| crystal | space group | case | theory | average vF [10⁵ m/s] | energy relative to the unstrained structure [meV atom⁻¹] | shear stress [GPa] |
|---|---|---|---|---|---|---|
| Mo2GaC | P-6m2 | +0.75% shear strain between [1-100] and [11-20] | PBEsol | 3.657 | 0.246 | 0.704 |